Calculated properties

## Co5NiO12 (space group P-1), at 600 kelvin
r2SCAN+U+rVV10 results
median free path (heat carriers): 37 nm
median speed (heat carriers): 5.1 km/s
median lifetime (heat carriers): 7.0 ps